First-principles data

[r2SCAN meta-GGA] GaSi5 [R-3m]: mass density = 2.89 g cm⁻³, signed distance to the hull of all other phases (positive above) = 22 meV/atom, cohesive energy (E_coh) = 4.34 eV per atom, density of states at the Fermi energy = 0.04 per eV per atom
[HSE06 hybrid DFT] CuPtNi2Al2 [Amm2]: compression modulus = 171 GPa
[r2SCAN+SOC] W4C3 [Cmmm], in the unit cell of V4C3: theoretical energy band gap = 0.00 eV
[r2SCAN+rVV10] film of BiAlO3(11-20) on TiO2(100) [P42/mnm]: W_sep = 2.01 J m⁻², minimum interfacial distance = 1.84 Å, potential step due to the interface dipole = -0.531 eV
[HSE06 hybrid DFT] HfSiO4 [I41/amd], Sb migration by the interstitial mechanism, zircon-type, charge +3: migration barrier along [0 0 1] = 1.93 eV
[r2SCAN meta-GGA] MgCdO2 [Pmmn]: electron Fröhlich coupling constant = 1.41, binding energy of the electron polaron = 88 meV, electron polaron effective mass = 0.34 m_0, valence-band Fröhlich constant = 3.80, polaron binding energy for holes = 247 meV, effective LO phonon energy ħω_LO = 61 meV
[r2SCAN meta-GGA] HfZrZn6 [P-6m2]: shear elastic modulus = 30.9 GPa, Young's modulus E = 85.2 GPa, Poisson's coefficient ν = 0.38, mass density = 8.68 g cm⁻³, K = 115 GPa, elastic anisotropy index Aᵁ = 2.8
[r2SCAN meta-GGA] Ag3P11 [Cm], (11-1) slab, terminated by a half layer of Ag over P, from the bulk band edges: E_vac − E_VBM = 4.80 eV